Computed values

Crystal	Space group	Method	Remark	Result
RbAg<sub>3</sub>Mg<sub>4</sub>Sb<sub>4</sub>	#107	DFT (r2SCAN)	-	volume of the unit cell (Z = 2) 740.9 Å³; volume per atom 30.87 Å³
K<sub>4</sub>MnCl<sub>6</sub>	#229	r²SCAN+U+rVV10	-	volume of the unit cell 678.9 Å³; number of atoms in the cell 22
NbTi4Mo	P3m1	r²SCAN+rVV10	-	volume of the unit cell 99.81 Å³; number of atoms in the cell 6
YScAg<sub>2</sub>S<sub>4</sub>	#35	hybrid DFT (HSE06)	-	volume of the unit cell 329.2 Å³; number of atoms in the cell 16; volume per atom 20.57 Å³
HfV<sub>2</sub>Sn<sub>3</sub>	#63	DFT (PBE)	-	volume of the unit cell (Z = 4) 485.0 Å³; volume per atom 20.21 Å³
NiPd3Cu2Sn2	Pmmm	MACE-MPA-0 (machine-learned potential)	-	volume of the unit cell 244.4 Å³; number of formula units Z 2
ZnPbHg2SeTe3	Pmm2	r²SCAN-L	doubtful: it relaxed to a cell whose proportions differ from the given one's by over 8%	volume of the unit cell 275.1 Å³; number of atoms in the cell 8
K<sub>2</sub>NaSb	#131	r²SCAN+rVV10	-	volume of the unit cell (8 atoms) 261.4 Å³
Zr<sub>2</sub>MoRh<sub>3</sub>	#166	DFT (PBE)	-	volume of the unit cell (hexagonal axes, 18 atoms) 306.7 Å³
K<sub>2</sub>LiP	#160	DFT (r2SCAN)	doubtful: two programs disagree under PBEsol	volume of the unit cell (hexagonal axes, Z = 3) 336.1 Å³; volume per atom 28.01 Å³
CTi2	P-3m1	DFT (PBEsol)	-	volume of the unit cell 38.83 Å³; number of formula units Z 1; volume per atom 12.94 Å³
LiSn	#166	DFT (r2SCAN)	-	volume of the unit cell (hexagonal axes) 243.8 Å³; number of formula units Z 6
LaMoB<sub>4</sub>	#55	DFT (r2SCAN)	-	volume of the unit cell (Z = 4) 278.4 Å³
MoNiPt	#44	DFT (r2SCAN)	-	volume of the unit cell 82.02 Å³; number of atoms in the cell 6; volume per atom 13.67 Å³
CdPtInPb	#216	DFT (PBE)	-	volume of the unit cell 370.3 Å³; number of formula units Z 4; volume per atom 23.15 Å³
YAlB	#63	r²SCAN+D3(BJ)	-	volume of the unit cell (12 atoms) 208.9 Å³